Computed values

When RbNbSe3 (P212121) is calculated with r2SCAN+rVV10, the magnetization M is 0.0 μB per atom.